According to r2SCAN meta-GGA, SrCa(CO3)2 (space group Pmc2_1, No. 26) has a net moment per formula unit of 0.00 μB. At the HSEsol level, CuSiB6 (space group Pbcn) shows a net moment per formula unit of 0.00 μB. At the r2SCAN meta-GGA level, ZrCoH3 (space group Cmcm, No. 63) shows a total spin moment per formula unit of 0.00 μB. At the r²SCAN+U level, HfTi2O5 (space group Cmc2_1, No. 36) shows a total magnetic moment of 0.00 μB/formula unit. At the r²SCAN+rVV10 level, ThSe2 (space group P-3m1, No. 164) shows a magnetic moment of 0.00 μB per formula unit. At the r²SCAN+rVV10 level, CaAgInSe3 (space group Cm, No. 8) shows a magnetic moment per formula unit of 0.00 μB. At the GGA-PBEsol level, Co3CuInBi (space group P3m1, No. 156) (remark: another spin order may be lower) shows a total spin moment per formula unit of 1.29 μB. According to vdW-DF-C09, V2SSe3 (space group P3m1, No. 156) (remark: another spin order may be lower) has a total spin moment of 1.50 μB/formula unit. At the r2SCAN meta-GGA level, CoSi (space group P-62m, No. 189) shows a total spin moment per formula unit of 0.00 μB. According to r²SCAN+rVV10, Li2In3GaAs2Te2Se2 (space group P-4m2, No. 115) has a net magnetic moment of 0.00 μB/formula unit. At the r²SCAN+rVV10 level, ThSb2Te (space group Cmcm) shows a total magnetic moment of 0.00 μB per formula unit. At the HSE06 hybrid DFT level, LuOI (space group P4/nmm, No. 129) shows a magnetic moment per formula unit of 0.00 μB.